DFT results

(10-10) MnSnVF6 surface (space group P-31c), a half-occupied layer of Sn2F4 termination above MnV / r2SCAN+U / azimuthally averaged tensile surface stress: 0.2 N/m
BaSr3Mg4 (space group P4/mmm) / r²SCAN / average Bader charge of Ba: 0.89 e / average Bader charge of Sr: 1.13 e / average Bader charge of Mg: -1.07 e